Calculated properties

CuMnCl4 in P2/m was studied in r2SCAN+U+rVV10, where its net magnetic moment equals 0.67 μB/atom. Within r2SCAN+rVV10, Y4Si3 in I-43d is found to have a net magnetic moment of 0.00 μB/atom. (NH4)2Cu3(PO3F)4 in P2_1/c was studied in r2SCAN+rVV10, where its net magnetic moment equals 0.00 μB/atom. Within r²SCAN, CrMn4C2 in C2/c is found to have a net magnetic moment of 0.16 μB/atom. Within r²SCAN, W4CrFePtCu in Pma2 is found to have a net magnetic moment of 0.14 μB/atom. β-FeSe in P4/nmm was studied in BLYP (remark: it relaxed far from the starting structure; in its own antiferromagnetic order), where its net magnetic moment equals 0.00 μB/atom. Hg3IrO6 in R-3 was studied in r²SCAN, where its net magnetic moment equals 0.00 μB/atom. Within r²SCAN, BaAg2VSeS3 in P1 is found to have a net magnetic moment of 0.13 μB/atom.